| formula | symmetry | theory | result |
|---|---|---|---|
| cubic MgTiRh₆B | F4̄3m | r2SCAN | volume of the conventional unit cell (Z = 4) 485.6 Å³ |
| tetragonal La₉Co₂Bi₉ | I4/mmm | PBEsol | conventional cell volume (40 atoms) 1288 Å³ |
| monoclinic Hf₂SiN₄ | Cc | PET-OMat-S (machine-learned potential) | unit cell volume 331.4 Å³; number of formula units Z 4 |
| monoclinic In₃Ga₃AsSb₅ | Cm | PBE+D3 | unit-cell volume (24 atoms) 757.9 Å³ |
| monoclinic PtAg₅ | C2/m | SevenNet-0 (machine-learned potential) | volume of the conventional unit cell 210.6 Å³; number of atoms in the cell 12 |
| monoclinic Na₂Ni₃(PO₄)₂(OH)₂ | C2/m | r2SCAN+U | volume of the conventional unit cell (Z = 2) 387.6 Å³ |
| tetragonal CrNi₂ | I4/mmm | MEAM (force field) | volume of the unit cell (6 atoms) 67.57 Å³ |
| hexagonal Hf₂NbB₆ | P6/mmm | SCAN | volume of the unit cell (Z = 1) 86.01 Å³ |
| monoclinic Zr₂CoIrSb₂ | Pm | r2SCAN | cell volume 478.3 Å³; number of atoms in the cell 24 |
| monoclinic Rb₂YScS₄ | P2/m | PBEsol | volume of the unit cell (8 atoms) 199.8 Å³ |
| tetragonal Re₃Pt₁₂Co | P4/mmm | PET-OMat-S (machine-learned potential) | volume of the conventional unit cell 244.1 Å³; number of formula units Z 1 |
| La2MgSn9 | P4/mmm | r2SCAN | conventional cell volume 323.2 Å³; number of formula units Z 1 |
| tetragonal TiW₄ | I4/m | vdW-DF-cx | cell volume V 155.6 Å³; number of formula units Z 2 |
| tetragonal Nb₆WPd | I4/mmm | r2SCAN | unit-cell volume (Z = 2) 277.6 Å³ |
| MgCd3Te4 | I-42m | r2SCAN | conventional cell volume 557.6 Å³; number of atoms in the cell 16 |
| orthorhombic tungsten(IV) oxide | - | r2SCAN | volume of the conventional unit cell (Z = 12) 391.0 Å³ |